According to r²SCAN+U+rVV10, Cu2TiO3 [Pmmn, orthorhombic] has a net magnetic moment of 0.00 μB/formula unit. At the HSE06+D3 level, NbO2Cl (niobium dioxide chloride) [P21/m, monoclinic] shows a net magnetic moment of 0.00 μB/formula unit. According to WC, EuTe (europium telluride) [Fm-3m, cubic] has a net magnetic moment of 6.98 μB/formula unit. According to DFT-r2SCAN, NbRuIn2Sn3 [Fmmm] has a net magnetic moment of 0.00 μB/formula unit. At the r²SCAN+U level, LiMn4FeW2O12 [P1, triclinic] shows a net magnetic moment of 10.0 μB/formula unit. At the r²SCAN+rVV10 level, Cs2PtP2 [Cmcm, orthorhombic] shows a net magnetic moment of 0.00 μB/formula unit. According to DFT-r2SCAN, Tb3ZrS6 [Pnnm, orthorhombic] (remark: 4f moments left out) has a net magnetic moment of 0.00 μB/formula unit. At the vdW-DF-cx level, SbMnO3 [I4mm, tetragonal] shows a net magnetic moment of 0.01 μB/formula unit.